Simulation summary

## CsK2CrO4 [I-42m]
r2SCAN+U results
mean atomic volume: 19.7 Å^3/atom